| formula | space group | functional | DOS at the Fermi level [per eV per atom] |
|---|---|---|---|
| yttrium gallium aluminum oxide (Y₄GaAlO) | #63 | r2SCAN | 0.29 |
| nickel rhodium platinum germanide (Ni₂RhPtGe₂) | #99 | r2SCAN | 0.40 |
| palladium bismuth selenide (Pd₆BiSe₂) | #107 | r2SCAN | 0.64 |
| zirconium rhodium silicide (Zr₂Rh₁₂Si₇) | #147 | r2SCAN | 0.19 |
| strontium nickel silicide (SrNi₄Si₄) | #137 | r2SCAN | 0.36 |
| MgInGa intermetallic | #38 | r2SCAN | 0.37 |
| Ni₃Cu₂Zn₂ intermetallic | #12 | r2SCAN | 0.59 |
| barium copper indium sulfide (BaCu₂InS₄) | #121 | r2SCAN | 0.35 |
| yttrium zirconium niobium nitride (Y₃Zr₃NbN₈) | #166 | r2SCAN | 0.17 |
| Ba2Zn3Ga5 | Ibam | r2SCAN | 0.35 |
| Sr₂RhPdZn intermetallic | #44 | r2SCAN | 0.36 |
| TaNb6Ge | R-3m | r2SCAN | 0.76 |
| iron silicide (Fe₁₃Si₃) | #38 | r2SCAN | 0.47 |
| Sr2AgAu6Ga | C2/m | r2SCAN | 0.31 |
| cesium copper manganese chloride (Cs₃Cu₂MnCl₉) | #164 | r2SCAN+U+rVV10 | 0.16 |
| Li₂AuGa intermetallic | #216 | r2SCAN | 0.28 |